DFT results

Q: What does DFT-r2SCAN give for Ga3Hf3Sb3Ti7 (#189)?
A: The bulk modulus B_0 is 125 GPa.

Task: estimate the AM05 result for H-type lanthanum pyrosilicate (#2) (+1.6% uniaxial strain along [010], other dimensions held).
Answer: theoretical minimum direct band gap 4.731 eV